Simulation summary

r²SCAN+rVV10 run on C4H2N3O4Rb (P21/c) finished: volume of the conventional unit cell = 627.8 Å³, number of formula units Z = 4, volume per atom = 11.21 Å³
PET-MAD-S 1.6 (machine-learned potential) run on ZnHg2Te3 (Cc) finished: cell volume V = 790.4 Å³, number of atoms in the cell = 24
r2SCAN run on Co3Ge2 (C2/m) finished: unit cell volume = 124.9 Å³, number of atoms in the cell = 10
r2SCAN run on YMgAuO3 (P21/c) finished: volume of the conventional unit cell = 343.7 Å³, number of formula units Z = 4
PBEsol run on SnCu2Sr (R-3m) finished: volume of the unit cell (hexagonal axes, 12 atoms) = 266.6 Å³
r2SCAN run on CdAg2GeS3Te (Pc) finished: unit cell volume (Z = 2) = 398.9 Å³
r²SCAN+D3(BJ) run on Sn5MgO6 (Pm) finished: cell volume (12 atoms) = 206.8 Å³, volume per atom = 17.23 Å³
Stillinger-Weber (force field) run on Hg6Cd2SeSTe6 (R3m) finished: unit cell volume (hexagonal axes) = 1527 Å³, number of formula units Z = 3